{"formula": "orthorhombic MgGeN2", "sg": "Pna21", "xc": "AMSET (on r2SCAN's bands)", "mobility of electrons in the photodiode [cm²/(V s)]": 633.5, "mobility of holes in the photodiode [cm²/(V s)]": 58.7}
{"formula": "LaGaTe2", "sg": "P21/m", "xc": "AMSET (on r2SCAN's bands)", "mobility of electrons in the photodiode [cm²/(V s)]": 58.0, "mobility of holes in the photodiode [cm²/(V s)]": 94.1}